With r2SCAN with spin–orbit coupling, we obtain for rhombohedral antimony(III) telluride (remark: The undoped crystal's own electrons and holes change the coefficient by 10 μV/K or more up to 10¹⁸ per cm³ at 300 K, up to 10¹⁹ at 600 K and up to 10²⁰ at 900 K, and the second set's often at heavier doping and lower temperature too. Those values hang on the gap, and on giving electrons and holes the same relaxation time. r2SCAN usually makes a gap too narrow. HSE06 gives these bands a gap of 0.04 eV) an undoped a-axis Seebeck coefficient at 600 K of 21 μV K⁻¹, an undoped a-axis Seebeck coefficient at 900 K of 13 μV K⁻¹, an intrinsic c-axis thermopower at 300 K of 260 μV K⁻¹, an intrinsic c-axis thermopower at 600 K of 256 μV K⁻¹ and an intrinsic c-axis thermopower at 900 K of 183 μV K⁻¹.

With r²SCAN, we obtain for Ni3Zn7 (space group C2/m) an unscreened Drude plasma energy of 6.65 eV, a minimum unscreened plasma energy over polarizations of 6.07 eV, a lowest plasmon excitation energy of 13.70 eV, a plasmonic FOM (−Re ε/Im ε) at 633 nm of 0.20, an α_s (opaque sample) of 34 % and a luminous transmittance T_lum for a 10 nm thin film of 34 %.

With r²SCAN, we obtain for Sb3O4F (space group P2/c) an average Bader charge of Sb of 2.00 e, an average Bader charge of O of -1.29 e and an average Bader charge of F of -0.81 e.

Calculations on Sc2MgSe4 (space group R3m) with r²SCAN yield an ε_s of 18.2.

Calculations on Au8Al2Sn (space group C2/m) with HSE yield a calculated VBM–CBM gap of 0.00 eV.

Calculations on CaAsH (space group R3m) with GGA-PBEsol yield a calculated VBM–CBM gap of 0.20 eV.

With r²SCAN, we obtain for Fe_{Ni} (next to 4 Co, 4 Ir and 4 Ni) in MoIrCo3Ni3 (space group P-4m2) (1 in every 12 substituted) an electronic density of states near the Fermi level (within about 0.4 eV) of 0.958 states/eV per atom, a spin polarization near E_F of -9.18 %, a cell spin magnetic moment of 25.56 μ_B and a largest local magnetic moment (spin contribution) of 2.871 μ_B.

Calculations on MnFe2P3 (space group Pnma) (double counting: fixed, bands: pbesol, kelvin: 600) with PBEsol+DMFT at 600 K with a fixed double counting yield a percentage of magnetic-ion-derived states at the poorer edge of the DMFT gap E_g, reported as 0 if E_g is zero or set by a wide band of 0.00 %.

With r²SCAN, we obtain for Mg3NiRh2 (space group Cmmm) a calculated VBM–CBM gap of 0.00 eV.

Calculations on CuSe3Br (space group Pmna) with vdW-DF2 yield a single-crystal elastic constant C33 of 39.1 GPa, a single-crystal elastic constant C44 of 10.2 GPa and a single-crystal elastic constant C66 of 4.3 GPa.

With PBEsol+DMFT, we obtain for ZrMnIr (space group Imma) ((001) biaxial strain, ε_∥ = +1.5%, ε_⊥ = 0) a largest long-lived d-shell local moment in the paramagnetic state of 2.133 μ_B and a maximum short-time (τ = 0) d-shell moment of 2.788 μ_B.

Calculations on WMo3N4 (space group P3m1) with GGA-PBEsol yield an electronic density of states near the Fermi level (within about 0.2 eV) of 0.673 states/eV per atom, a VRH shear modulus G of 64.83 GPa, an E_Hill of 181.0 GPa, a single-crystal elastic constant C11 of 339.6 GPa, a single-crystal elastic constant C12 of 205.2 GPa and a single-crystal elastic constant C13 of 256.8 GPa.

With r²SCAN, we obtain for orthorhombic barium orthosilicate a depth of the electron polaron state below the conduction band minimum of 1.40 eV and an electron self-trapping energy of 0.21 eV.

Calculations on Y3Tl5 (space group Cmcm) with r²SCAN yield a C44 of 18.5 GPa, a C55 of 22.3 GPa and a C66 of 31.4 GPa.

Calculations on Pb4S2SeTe (space group I-4m2) (at 0.5 GPa) with HSE yield a relative volume change of -0.970 %.

With r2SCAN+rVV10 with HSE06 band edges, we obtain for Cmc21 Gd3GaO6(110) on P-3m1 CaMg2Sb2(10-11) (remark: 4f levels left out) a band offset VBM(Gd3GaO6) − VBM(CaMg2Sb2) of -3.55 eV and a band offset CBM(Gd3GaO6) − CBM(CaMg2Sb2) of 0.60 eV.